Calculations on Ga at the Sn position (Ga_Sn) in Ba3 Sn2 (space group P43212, no. 96) with DD-RSH-CAM yield a (0/+) CTL above the VBM of 0.18 eV, a donor ionization energy (0/+) of 0.49 eV, an acceptor ionization energy (-/0) of 0.31 eV and a (-/0) CTL below the CBM of 0.36 eV. Calculations on Sr2Ni2Au (space group Immm) with r2SCAN yield a σ_abs/V for a small spherical nanoparticle in water at λ = 400–700 nm of 19 μm²/μm³ and a σ_abs/V for a small spherical nanoparticle in water at λ = 700–1350 nm of 6.7 μm²/μm³. Calculations on H1 Nb1 S1 Se1 (space group R3m, no. 160) (under uniaxial strain of -1.5% in the [11-20] direction) with LDA yield an orientationally averaged effective hole mass (harmonic average) of 0.793 mₑ. With LAK, we obtain for B4 Pt1 V3 (space group Pmmm, no. 47) a density of states within about 0.2 eV of the Fermi energy of 0.735 states/eV per atom.